Calculated properties

| Formula | Symmetry | Case | Theory | Remark | Result |
|---|---|---|---|---|---|
| CsDyZnTe₃ | Cmcm | - | r²SCAN+rVV10 | - | electron occupation of the 5p subshell per cesium atom 6.0; mean energy of the filled cesium 5p states measured from the valence band edge -8.58 eV; electron occupation of the 5d subshell per dysprosium atom 1.9; electron occupation of the 3d subshell per zinc atom 10; mean energy of the filled zinc 3d states measured from the valence band edge -6.97 eV; electron occupation of the 5s subshell per tellurium atom 1.8 |
| CsPtGa₂ | R3̄m | - | r²SCAN+rVV10 | - | crystallographic density D_x 7.18 g/cm^3; decomposition energy ΔE_d (compound minus competing phases) -7 meV/atom; energy of cohesion 3.71 eV per atom; density of states at the Fermi energy 0.29 per eV per atom |
| BaIrCu | C2/m | (100) surface, 21.2 Å film | rVV10 | - | work function φ 2.8 eV |
| NbP₂Se₆ | P1 | - | r²SCAN+rVV10 | - | hydrostatic pressure coefficient of the energy gap -69.9 meV/GPa; calculated derivative of the band gap with respect to ln V 1.24 eV; calculated dE_g^dir/d ln V 0.32 eV; d(log moment)/d(log volume) 0.25; bulk modulus under hydrostatic loading 17.7 GPa |
| Ca₄P₂O(101) [I4/mmm]/indium phosphide (100) [F4̄3m] interface, coincidence cell 2 | - | - | r²SCAN+rVV10 | - | separation work 1.22 J/m^2; shortest distance across the interface 2.50 Å; interface dipole potential -1.71 eV |
| Al₃As₂Bi | Imm2 | on the lattice of Al3As2Sb | r2SCAN meta-GGA | - | lowest zone-center optical phonon frequency (negative if imaginary) 60.91 1/cm |
| TlMnPuSe₃ | Cmcm | - | r²SCAN+rVV10 shifted to the HSE06 gap | - | refractive index n_a at 589 nm 2.74; refractive index at 589 nm for light polarized along b 2.55; c-axis refractive index at 589 nm 2.74 |
| C₁₅H₁₆N₄O₂ | Cc | - | r²SCAN+rVV10 | - | average C Bader charge 0.39 e; average H Bader charge 0.12 e; average O Bader charge -1.26 e; average N Bader charge -1.31 e |
| NiTeF₂ | R3̄m | - | r²SCAN+U+rVV10 | elastically unstable | crystallographic density D_x 5.00 g/cm^3 |
| Ti3Ga on c-BN(001) | - | - | r²SCAN with HSE06 band edges | this method failed its lab check | Schottky barrier to the conduction band 2.80 eV; Schottky barrier to the valence band 2.98 eV |
| Ge₆SSeTe₄ | P3̄m1 | - | vdW-DF2 | - | formation energy per atom -0.1 eV per atom |
| Cs₂SnS₃ | C2/m | - | r²SCAN+rVV10 | - | average electron effective mass 0.56 mₑ |
| HgCd₃Se₄ | Pmn2₁ | cadmium-site indium, site 4b at 0.25 0.67 0.0 | DD-RSH-CAM | - | (+1/0) donor level above the valence band 1.56 eV; donor ionization energy (+1/0) 0.00 eV |
| Cs₃Ir₂O₆ | R3̄ | - | r²SCAN shifted to the HSE06 gap | - | ordinary refractive index at 589 nm 2.05; c-axis refractive index at 589 nm 1.75 |
| Cm AlGa3N4(010) [wurtzite (11-20)] on P63mc InN(10-10) | - | - | r²SCAN+rVV10 with HSE06 band edges | - | VBO (film relative to the substrate) -0.92 eV; CBO (film relative to the substrate) 2.13 eV |
| cesium manganese bromide (CsMnBr₃) | P6₃/mmc | +2% biaxial strain in the (0001) plane | PBEsol+U | not the ground state | total magnetic moment per atom 1.0 μB/atom |
| Sb1.75Rh0.25Se3 | P1 | random alloy | r²SCAN+rVV10 | The cell didn't keep the structure that is given, since its atoms moved up to 1.3 Å from their sites, so its values are those of a distorted form | ΔH_mix 4.9 meV/atom; regular-solution interaction parameter 0.112 eV per shared site; crystallographic density D_x 5.79 g/cm^3; volume expansion relative to Vegard's rule 1.7 % |
| 2H-WSe2 | P63/mmc | Fe substituting for W, 1 in 8 | DD-r²SCANH | - | net spin magnetic moment per cell 2 Bohr magnetons; largest single-site spin moment (m_max) 2.906 Bohr magnetons |
| PbO-type iron(II) selenide | - | - | revPBE | - | local spin moment on Fe 2.29 Bohr magnetons |
| Ba₂Zn₂As₃ | C2/m | - | r²SCAN+rVV10 | - | B/G 1.52; longitudinal sound velocity 4.09 km/s; shear-wave speed c_s 2.42 km/s; average sound velocity 2.68 km/s; θ_D 269 K; κ_ph,min 0.56 W/(m·K) |
| FeCoNi₂ | P4/mmm | +1% biaxial strain in the (001) plane | HISS | doubtful: it relaxed to a cell whose proportions differ from the given one's by over 8% | D(E) averaged from about 0.2 eV below to about 0.2 eV above E_F 0.353 states/eV per atom; spin polarisation near the Fermi level -50.13 %; largest single-site spin moment (m_max) 3.454 Bohr magnetons; total energy per atom referenced to zero strain 1.099 meV/atom; average in-plane stress (tensile positive) 1.217 GPa |
| Ga3AlN2P2 | Cm | - | PET-OMAD-S (machine-learned potential) | - | mean atomic volume 15 Å^3/atom |
| Ta₃W₂Mo₃ | Pmmm | +1% biaxial strain in the (001) plane | MN15-L | - | D(E) averaged from about 0.2 eV below to about 0.2 eV above E_F 0.498 states/eV per atom |
| C5H11F3N2 | P-1 | - | r²SCAN+rVV10 | - | energy above hull (E_hull) 186 meV/atom; energy of cohesion 4.21 eV per atom; crystallographic density D_x 1.50 g/cm^3 |
| In₄TeS | C2/m | 2 + 2 superlattice | PET-MAD-S 1.6 (machine-learned potential) | - | mean atomic volume 28 Å^3/atom |
| AlGeTe3 | P-31m | - | r²SCAN+rVV10 | - | formation energy per atom -0.3 eV per atom |
| TiRh₄Zn₂Ge | P4/mmm | -1% biaxial strain in the (001) plane | HSE06 hybrid DFT | - | calculated band-gap energy 0.0 eV |
| HfNb3O6 | R-3 | - | HSE06 hybrid DFT | - | calculated band-gap energy 2.0 eV |
| Ag₂MgGeS₄ | Pmn2₁ | - | r2SCAN meta-GGA | - | second-order elastic constant C11 77.9 GPa; second-order elastic constant C12 46.4 GPa; second-order elastic constant C13 38.2 GPa; second-order elastic constant C22 83.2 GPa; second-order elastic constant C23 49.2 GPa; second-order elastic constant C33 99.6 GPa |
| MnCrGeF6 | Cc | - | r²SCAN+U shifted to the HSE06 gap | - | long-wavelength refractive index 1.55; ion-clamped dielectric constant 2.39; n(589 nm) 1.57; long-wavelength birefringence 0.020; birefringence at 589 nm 0.022; Abbe coefficient 41 |
| Li2CuVO4 | Pmn21 | - | r2SCAN meta-GGA | - | mean atomic volume 11 Å^3/atom |
| orthorhombic arsenic | - | - | r²SCAN+rVV10 | - | real dielectric function ε_1(633 nm) 18; imaginary part of the dielectric function at 633 nm 6.8 |